Calculated properties

- BaZr₂S₄ [Cmcm]: r2SCAN number of electrons in occupied 5p states per Ba atom 6.0, band center ε_5p − E_F of occupied Ba states -13.92 eV, number of electrons in occupied 4d states per Zr atom 2.9, number of electrons in occupied 3p states per S atom 4.8, band center ε_3p − E_F of occupied S states -4.46 eV
- RhIrGa₂ [P4/mmm]: r2SCAN number of electrons in occupied 4d states per Rh atom 8.4, band center ε_4d − E_F of occupied Rh states -3.31 eV, number of electrons in occupied 5d states per Ir atom 8.1, band center ε_5d − E_F of occupied Ir states -3.70 eV, number of electrons in occupied 4s states per Ga atom 1.0, band center ε_4s − E_F of occupied Ga states -8.57 eV
- CsMgAuS2 [Cmme]: r2SCAN+rVV10 number of electrons in occupied 5p states per Cs atom 6.0, Cs 5p-band center vs. VBM (occupied states) -8.34 eV, number of electrons in occupied 5d states per Au atom 9.6, Au 5d-band center vs. VBM (occupied states) -3.20 eV, number of electrons in occupied 3p states per S atom 5.2, S 3p-band center vs. VBM (occupied states) -2.38 eV
- KTlUI₆ [P-31c]: r2SCAN+U number of electrons in occupied 3p states per K atom 6.0, K 3p-band center vs. VBM (occupied states) -13.22 eV, number of electrons in occupied 6s states per Tl atom 2.0, Tl 6s-band center vs. VBM (occupied states) -3.72 eV, number of electrons in occupied 6p states per Tl atom 0.9, number of electrons in occupied 6d states per U atom 2.4
- tsumgallite (gallium oxyhydroxide): r2SCAN number of electrons in occupied 1s states per H atom 0.3, H 1s-band center vs. VBM (occupied states) -5.81 eV
- ordered Zr₂.₅Ti₂.₅Ge₃ [Amm2]: r2SCAN number of electrons in occupied 4d states per Zr atom 3.1, band center ε_4d − E_F of occupied Zr states -2.00 eV, number of electrons in occupied 3d states per Ti atom 2.9, band center ε_3d − E_F of occupied Ti states -1.50 eV, number of electrons in occupied 4s states per Ge atom 1.3, band center ε_4s − E_F of occupied Ge states -9.09 eV
- Zr₅MnSb₂ [I4/mcm]: r2SCAN number of electrons in occupied 5p states per Sb atom 3.7, band center ε_5p − E_F of occupied Sb states -3.62 eV
- C₃H₄N₄ [P2₁/c]: r2SCAN+rVV10 number of electrons in occupied 2p states per C atom 2.3, C 2p-band center vs. VBM (occupied states) -5.79 eV, number of electrons in occupied 1s states per H atom 0.6, H 1s-band center vs. VBM (occupied states) -6.94 eV, number of electrons in occupied 2p states per N atom 3.6, N 2p-band center vs. VBM (occupied states) -4.55 eV
- EuMnO₃ (europium manganite) [Pnma]: r2SCAN+U number of electrons in occupied 2p states per O atom 4.9, band center ε_2p − E_F of occupied O states -3.91 eV
- Ca₃LaFe₄O₁₂ [Pm]: r2SCAN+U number of electrons in occupied 5d states per La atom 1.2, band center ε_5d − E_F of occupied La states -3.46 eV, number of electrons in occupied 4f states per La atom 0.2, band center ε_4f − E_F of occupied La states -2.48 eV, number of electrons in occupied 3d states per Fe atom 5.6, band center ε_3d − E_F of occupied Fe states -6.21 eV
- Ta₆CrRh [I4/mmm]: r2SCAN number of electrons in occupied 5d states per Ta atom 4.0, band center ε_5d − E_F of occupied Ta states -2.19 eV, number of electrons in occupied 3d states per Cr atom 5.3, band center ε_3d − E_F of occupied Cr states -1.35 eV, number of electrons in occupied 4d states per Rh atom 8.1, band center ε_4d − E_F of occupied Rh states -3.81 eV
- CsZnCrCl₆ [P312]: r2SCAN+U+rVV10 number of electrons in occupied 5p states per Cs atom 6.0, Cs 5p-band center vs. VBM (occupied states) -6.26 eV, number of electrons in occupied 3d states per Zn atom 10, Zn 3d-band center vs. VBM (occupied states) -4.86 eV, number of electrons in occupied 3d states per Cr atom 4.4, Cr 3d-band center vs. VBM (occupied states) -1.84 eV